hexagonal LaRh₃Pd₂ (P6/mmm, hexagonal) by DFT-r2SCAN -> small-sphere absorption in water over the 400–700 nm range 15 μm²/μm³, small-sphere absorption in water over the 700–1350 nm range 3.8 μm²/μm³
rhombohedral Cu₂SF (R3̄m, rhombohedral) by DFT-r2SCAN -> small-sphere absorption in water over the 400–700 nm range 20 μm²/μm³, small-sphere absorption in water over the 700–1350 nm range 28 μm²/μm³
orthorhombic Sc₂In₃ (Fdd2, orthorhombic) by DFT-r2SCAN -> small-sphere absorption in water over the 400–700 nm range 16 μm²/μm³, small-sphere absorption in water over the 700–1350 nm range 5.3 μm²/μm³
LaY2Ni (P4/mmm) by DFT-r2SCAN -> small-sphere absorption in water over the 400–700 nm range 22 μm²/μm³, small-sphere absorption in water over the 700–1350 nm range 5.0 μm²/μm³
cubic TaNbW₂ (F4̄3m, cubic) by DFT-r2SCAN -> small-sphere absorption in water over the 400–700 nm range 12 μm²/μm³, small-sphere absorption in water over the 700–1350 nm range 4.9 μm²/μm³
YAu8 (I4/mmm) by DFT-r2SCAN -> small-sphere absorption in water over the 400–700 nm range 29 μm²/μm³, small-sphere absorption in water over the 700–1350 nm range 3.0 μm²/μm³
monoclinic Sc₆GeSe₂S₃ (C2/m, monoclinic) by DFT-r2SCAN -> small-sphere absorption in water over the 400–700 nm range 20 μm²/μm³, small-sphere absorption in water over the 700–1350 nm range 18 μm²/μm³
orthorhombic SrCrN₃ (Cmcm, orthorhombic) by DFT-r2SCAN -> small-sphere absorption in water over the 400–700 nm range 22 μm²/μm³, small-sphere absorption in water over the 700–1350 nm range 4.8 μm²/μm³